Simulation summary

* C18H26K2N2O4S4 (space group No. 2): HSE06 hybrid DFT calculated Eg (direct) 3.85 eV, calculated Eg (with SOC) 3.85 eV
* Zr4CoAg intermetallic (space group No. 123): PET-OMat-S (machine-learned potential) (remark: without LO-TO splitting) highest phonon wavenumber at q = 0 (without LO–TO splitting) 200 1/cm
* pyrochlore Y2Hf2O7 (space group No. 227): r²SCAN+rVV10 formation energy per atom -3.9 eV per atom
* MgCo2V2O8 (magnesium cobalt vanadium oxide) (space group No. 12): r²SCAN+U and HSE06 electronic contribution to the dielectric constant 4.17, ionic permittivity 5.26, refr. index 2.04, optical anisotropy Δn 0.137, below-gap reflectance 0.117, electronic polarizability volume 17.5 Å³ per formula unit